Simulation summary

r2SCAN predicts that Na2LuMoO4(PO4) in Ibca, no. 73 has a Na phonon band center of 144 cm-1, a Lu phonon band center of 138 cm-1, a Mo phonon band center of 288 cm-1, a P phonon band center of 653 cm-1 and an O phonon band center of 468 cm-1.
r2SCAN+rVV10 gives rock-salt LiI a Li phonon band center of 187 cm-1 and an I phonon band center of 66 cm-1.
r2SCAN+U gives szmikite (MnSO4·H2O) a Mn phonon band center of 183 cm-1, a H phonon band center of 1689 cm-1, a S phonon band center of 684 cm-1 and an O phonon band center of 486 cm-1.
r2SCAN gives Sc3TlB in Pm-3m, no. 221 a Sc phonon band center of 178 cm-1, a Tl phonon band center of 63 cm-1 and a B phonon band center of 472 cm-1.